Q: What does PBEsol+DMFT give for tetragonal Al3Fe2 [I4/mmm]?
A: The γ is 17.765 mJ/(mol K²).

Q: What does r²SCAN give for monoclinic Y4SbAsS2 [P2/m]?
A: The distance to the convex hull is 43 meV/atom, the cohesive energy is 5.39 eV atom⁻¹, the density of states at the Fermi level is 0.34 per eV per atom, the γ_band is 6.48 mJ/(mol K²), the density is 5.29 g cm⁻³ and the E_form (SOC) is -1.912 eV atom⁻¹.

Task: estimate the PBEsol+DMFT result for tetragonal Rh4MnTi5 [P4/mmm].
Answer: γ 19.61 mJ/(mol K²)

Q: What does PET-MAD, harmonic, on a structure that the potential relaxed and DFT didn't give for GeNb2O7 [Pnma]?
A: The upper-to-lower edge frequency ratio of the lowest phonon band gap (machine-learning potential, 1 if no gap) is 1.02, the EZP (ML potential) is 71.7 meV/atom and the S_vib (298 K, MLIP) is 186 J/(mol K).

Task: estimate the r²SCAN result for Ni5CuSb2 [I4/mmm].
Answer: distance to the convex hull 81 meV/atom, cohesive energy 4.08 eV atom⁻¹, density of states at the Fermi level 0.76 per eV per atom, γ_band 14.32 mJ/(mol K²) and density 9.70 g cm⁻³

Q: What does PBEsol+DMFT give for trigonal Al5Co [P-3m1]?
A: The γ is 11.040 mJ/(mol K²).

Task: estimate the r²SCAN result for Li2Si3O7 [Pbcm].
Answer: S_vib(50 K) 8 J/(mol K), S_vib(100 K) 34 J/(mol K), S_vib(200 K) 98 J/(mol K), S_vib(298 K) 162 J/(mol K), S_vib(600 K) 318 J/(mol K) and S_vib(1000 K) 455 J/(mol K)

Q: What does r²SCAN give for tetragonal Pt2Ti2Mg [P4/mbm]?
A: The distance to the convex hull is 42 meV/atom, the cohesive energy is 5.32 eV atom⁻¹, the density of states at the Fermi level is 0.46 per eV per atom, the γ_band is 5.40 mJ/(mol K²), the density is 10.05 g cm⁻³ and the E_form (SOC) is -0.829 eV atom⁻¹.